DFT results

HSE06 gives tetragonal barium antimonate (BaSb2O6) [P4/mmm] (+2% biaxial strain in the (001) plane) a lowest optical phonon at the zone centre (negative if imaginary) of 119.7 cm⁻¹. PET-OMAD-S (machine-learned potential) predicts that trigonal RbCu3SSe [P3m1] has a lowest optical phonon at the zone centre (negative if imaginary) of 57.94 cm⁻¹. PET-MAD-S 1.6 (machine-learned potential) predicts that rhombohedral Ta2W3Ru2 [R-3m] has a lowest optical phonon at the zone centre (negative if imaginary) of 112.5 cm⁻¹. r²SCAN predicts that tetragonal WMoSn [I4/mmm] (+1% biaxial strain in the (001) plane, other dimensions held) has a lowest optical phonon at the zone centre (negative if imaginary) of 64.58 cm⁻¹.